AgGa3Hf2 [No. 8]
functional: r2SCAN
R(450 nm): 49 %
R(550 nm): 49 %
R(633 nm): 50 %
R(650 nm): 50 %

NaIrS2 [R-3m]
functional: PBEsol
lowest optical phonon frequency at Γ (imaginary shown as negative): 118.7 1/cm
orientation-averaged phonon thermal conductivity at 300 K: 10.99 W/(m·K)
κ_lat ⊥ c at 300 K: 15.60 W/(m·K)
orientation-averaged phonon thermal conductivity at 300 K for isotopically pure material: 11.06 W/(m·K)

Ta4Ti [No. 166]
functional: PET-OMAD-S (machine-learned potential)
lowest optical phonon frequency at Γ (imaginary shown as negative): 80.50 1/cm

C16H12N2O [No. 4]
functional: r2SCAN+rVV10
2p orbital population per C atom (occupied states): 2.8
occupied C 2p band center relative to the valence band maximum: -5.24 eV
1s orbital population per H atom (occupied states): 0.7
occupied H 1s band center relative to the valence band maximum: -5.86 eV
2p orbital population per O atom (occupied states): 4.6
occupied O 2p band center relative to the valence band maximum: -3.48 eV